compound; space group; system; theory; remark; result
a-Ge0.44Sb0.17Se0.39; -; -; r²SCAN+rVV10; a learned potential made the glass; "optical dielectric constant 16.2; static dielectric constant (electronic + ionic) 25.4"
Li5AlH8; Cmmm, no. 65; -; HSE06; -; calculated band gap 4.94 eV
Y5P4S(100) surface; I4/m, no. 87; 8.8 Å slab; PBEsol; -; γ_surf 1.17 J m⁻²
Ba4GeP4; P42/nmc; -; r²SCAN+rVV10; -; VB1–VB2 splitting 0.00 eV
ZrCo3Ge3; P21/m, no. 11; -; r2SCAN; the magnetic order is undecided; "maximum local moment m_max 1.77 μB; net magnetization 0.00 T; Fermi-level spin polarization magnitude 0.00 %"
Mg5S3Te2; Imm2; -; r2SCAN; -; mean atomic volume 26.6 Å³ per atom
La2Ni4InP3; P-4m2, no. 115; -; r2SCAN; -; "mean Bader basin volume V_Bader of La 19.8 Å^3; mean Bader basin volume V_Bader of Ni 13.1 Å^3; mean Bader basin volume V_Bader of In 17.5 Å^3; mean Bader basin volume V_Bader of P 18.3 Å^3"
double perovskite La2MgTiO6; -; Mn atom occupying a Mg lattice site (Mn_Mg), Δμ at the growth limit of lowest defect ΔHf; r²SCAN with HSE06 band edges; further charges may be stable; "ΔEf(q = +5) with the Fermi energy at the VBM -6.35 eV; ΔEf(q = +3) with the Fermi energy at the VBM -5.67 eV; ΔEf(q = +2) with the Fermi energy at the VBM -5.91 eV; ΔEf(q = +1) with the Fermi energy at the VBM -3.11 eV"